Formula & Space group & Method & Result \\
\hline
Ba2CoMoO6 & Fm-3m & PBE & unit cell volume (40 atoms) 536.3 Å³ \\
Mg$_{3}$Rh$_{2}$ & #139 & r2SCAN & unit cell volume (10 atoms) 159.2 Å³ \\
CrFe & Cmme & r2SCAN & volume of the unit cell 91.20 Å³; number of atoms in the cell 8 \\
Br$_{6}$CdCs$_{2}$Pb & #123 & PET-OMat-S (machine-learned potential) & unit cell volume 392.6 Å³; number of atoms in the cell 10 \\
NaBaAgGeS4 & I-4 & r2SCAN & volume of the conventional unit cell (16 atoms) 390.7 Å³ \\
Ga$_{2}$I$_{6}$Sn & #146 & rev-vdW-DF2 & unit-cell volume (hexagonal axes) 1081 Å³; number of formula units Z 3 \\
BrFSn & #39 & r2SCAN & volume of the unit cell (Z = 4) 295.0 Å³ \\
GaNaO$_{6}$SbY & #7 & r2SCAN+rVV10 & volume of the conventional unit cell (20 atoms) 222.8 Å³ \\
Ge$_{2}$S$_{7}$SeSn$_{2}$ & #156 & PBE+D3(BJ) & cell volume 255.0 Å³; number of formula units Z 1 \\
AuCdI$_{3}$ & #12 & optB86b-vdW & volume of the conventional unit cell (Z = 4) 695.4 Å³; volume per atom 34.77 Å³ \\
BiLu$_{5}$S$_{4}$ & #71 & PET-OMAD-S (machine-learned potential) & cell volume V 420.4 Å³; number of atoms in the cell 20 \\
Pb4SSeTe2 & Cmmm & r2SCAN & unit-cell volume 507.4 Å³; number of formula units Z 2 \\
Rb3Hg2Br7 & Cmmm & r2SCAN+rVV10 & unit cell volume 826.3 Å³; number of formula units Z 2 \\
GeIrLu & #62 & PBEsol & conventional cell volume 209.4 Å³; number of formula units Z 4 \\
InN$_{3}$Sc$_{2}$ & #123 & PBEsol & volume of the unit cell 139.8 Å³; number of atoms in the cell 12; volume per atom 11.65 Å³ \\
Al$_{3}$Ni$_{2}$Ru & #164 & HSE06 & unit cell volume 73.53 Å³; number of formula units Z 1; volume per atom 12.25 Å³ \\